DFT-PBEsol predicts that TaCo2Ni [R-3m, No. 166] has a cell volume (hexagonal axes) of 419.2 Å³ and a number of formula units Z of 9.
DFT-PBEsol predicts that Ga5AlN6 [Cm, No. 8] has a cell volume (Z = 2) of 269.0 Å³.
DFT-PBEsol gives MoCu2Au2 [P-3m1, No. 164] a cell volume (5 atoms) of 73.65 Å³.
DFT-PBE predicts that Ga3Sb2As [P3m1, No. 156] has a cell volume of 168.0 Å³ and a number of formula units Z of 1.
HSE06+D3 gives zircon-type HoVO4 a cell volume of 307.2 Å³ and a number of formula units Z of 4.
DFT-r2SCAN gives LaMg3Pd [P21/m, No. 11] a cell volume of 238.7 Å³ and a number of atoms in the cell of 10.
DFT-r2SCAN gives Li2CuSb [P4/nmm, No. 129] a cell volume of 128.9 Å³ and a number of formula units Z of 2.
DFT-r2SCAN gives Hf4CrCN4 [I4mm] a cell volume (20 atoms) of 227.3 Å³ and a volume per atom of 11.36 Å³.
PET-MAD-S 1.6 (machine-learned potential) predicts that LiCdF3 [Pm-3m, No. 221] has a cell volume (5 atoms) of 81.56 Å³ and a volume per atom of 16.31 Å³.
revPBE+D3 gives SmScO3 [Pnma, No. 62] a cell volume of 253.4 Å³, a number of atoms in the cell of 20 and a volume per atom of 12.67 Å³.
DFT-r2SCAN gives KZn2Sb2 [I4/mmm] a cell volume of 277.3 Å³ and a number of atoms in the cell of 10.
MACE-MPA-0 (machine-learned potential) gives K2Pb2PSb [P3m1, No. 156] a cell volume (6 atoms) of 217.1 Å³.